r2SCAN run on Co3Pd (P-6m2) finished: calculated electronic band gap = 0.00 eV
HSE06 run on Cs3(SeO4)2 (C2) finished: calculated electronic band gap = 2.16 eV
PBEsol+DMFT run on Fe2In3GaSe8 (C2) finished: calculated electronic band gap = 0.33 eV
r2SCAN run on CaCoRhP2 (I-4m2) finished: calculated electronic band gap = 0.00 eV